DFT results

Within the Boltzmann equation for a metal (r²SCAN, scaled by Ziman's formula, with PBEsol's spin-orbit correction), GeLaPt (space group I41md) is found to have a phonon contribution to the resistivity at 77 K from Ziman's formula with the r2SCAN functional and any spin-orbit coupling (SOC) correction of 24.75 μΩ cm.

Be2TlZr2 (space group Cmmm) was studied in the Boltzmann equation for a metal (r²SCAN, scaled by Ziman's formula, with PBEsol's spin-orbit correction), where its phonon contribution to the resistivity at 77 K from Ziman's formula with the r2SCAN functional and any spin-orbit coupling (SOC) correction equals 4.95 μΩ cm.